At the r2SCAN level, YNiIr2B (P4/mmm) shows a field gradient Vzz (Y) of -4.56 ×10²¹ V/m², a field gradient's asymmetry (Y) of 0.00, a field gradient Vzz (Ni) of 3.99 ×10²¹ V/m², a field gradient's asymmetry (Ni) of 0.00, a quadrupole coupling size (Ni) of 15.6 MHz and a highest NQR line (Ni) of 7.82 MHz.
According to r2SCAN+rVV10, monoclinic La<sub>2</sub>VTe<sub>4</sub> (P2<sub>1</sub>/m) has a density of 6.45 g/cm³, an energy above competing phases of 51 meV/atom and a cohesive energy of 4.82 eV/atom.